Calculated properties

Li4Tb3BiSe8 (R-3m) by r2SCAN meta-GGA → electron effective mass m* 0.58 mₑ
Cs4HClF2 (P2/m) by r²SCAN+rVV10 → electron effective mass m* 0.77 mₑ
CsCdHSe2 (Cmme) by r²SCAN+rVV10 → electron effective mass m* 0.25 mₑ
Li2Ga2S3Te (C2) by DFT (PBEsol) → electron effective mass m* 0.32 mₑ
La3ScS6 (R-3) by r²SCAN+rVV10 → electron effective mass m* 3.00 mₑ
Mg5HgO6 (Amm2) by MVS → electron effective mass m* 0.38 mₑ
Al3InO4Cl4 (Fmm2) by DFT-LDA → electron effective mass m* 0.43 mₑ
K2NaCoH6 (Fm-3m) by r2SCAN meta-GGA → electron effective mass m* 0.73 mₑ
Ba3Lu2IrO9 (P-3m1) by r2SCAN meta-GGA → electron effective mass m* 2.40 mₑ
RbLiOsO4 (I-4) by r2SCAN meta-GGA → electron effective mass m* 8.70 mₑ
K3Ca2UO6 (C2/m) by r²SCAN+U → electron effective mass m* 8.60 mₑ
Be2Mg2Se3S (Cm) by WC → electron effective mass m* 0.52 mₑ